Calculated properties

Formula & Space group & Method & Calculated electronic band gap [eV] & observed \\
\hline
Ca$_2$LaPt & Cmcm & r2SCAN & 0.00 & - \\
hexagonal InGaO3 & P63/mmc & HSE06 & 3.25 & InGaO3 (β-Ga2O3 type, C2/m): band gap 3.3 eV (approximate) \\